DFT results

r2SCAN+rVV10 run on C7H10F6O3 [P21] finished: shear modulus = 5.3 GPa, Young's modulus = 13.8 GPa, Poisson ratio = 0.31, density = 1.82 g/cm³, hydrostatic bulk modulus = 11.2 GPa, universal anisotropy index = 1.5
r²SCAN run on La2Mg6Ge3 [P-62m] finished: mean Bader basin volume (La) = 25.7 Å³, mean Bader basin volume (Mg) = 9.1 Å³, mean Bader basin volume (Ge) = 42.7 Å³
r2SCAN with HSE06 band edges run on wolframite-type ScTaO4 [P2/c], N on O's site, site 4g at 0.28 0.39 0.06, in the growth that favours it most finished: formation energy with Fermi level at valence band top (charge +3) = -2.63 eV, formation energy with Fermi level at valence band top (charge +2) = -0.66 eV, formation energy with Fermi level at valence band top (charge 0) = 2.40 eV, formation energy with Fermi level at valence band top (charge -1) = 4.55 eV
r2SCAN+rVV10 run on Na2Y2PaS6 [C2/m] finished: volume = 24.7 Å³/atom